Simulation summary

A gallium vacancy in GaZn2AgSe4 (space group Pm) was studied in r²SCAN with HSE06 band edges (remark: further charges may be stable), where its number of unpaired electrons (q = -2) equals 1.
A scandium antisite on the aluminum site in Al4Sc2Ba6O15 (space group P2/c) (4g site at (0.25, 0.25, 0.05)) was studied in r²SCAN with HSE06 band edges (remark: further charges may be stable), where its number of unpaired electrons (q = 0) equals 0.00, its number of unpaired electrons (q = -1) equals 1 and its number of unpaired electrons (q = -2) equals 0.00.
Within r²SCAN+rVV10 with HSE06 band edges, a native molybdenum interstitial in 2H-MoS2 (remark: further charges may be stable; The perfect crystal gains by a distortion that a defect or a carrier set off in another calculation, so it is probably unstable at 0 K, and these numbers are for the undistorted form) is found to have a number of unpaired electrons (q = +2) of 0.00, a number of unpaired electrons (q = +1) of 1 and a number of unpaired electrons (q = 0) of 0.00.
Within r²SCAN with HSE06 band edges, iridium on the silicon site in beta-Si3N4 is found to have a number of unpaired electrons (q = +2) of 1, a number of unpaired electrons (q = +1) of 0.00, a number of unpaired electrons (q = 0) of 1, a number of unpaired electrons (q = -2) of 1 and a number of unpaired electrons (q = -3) of 0.00.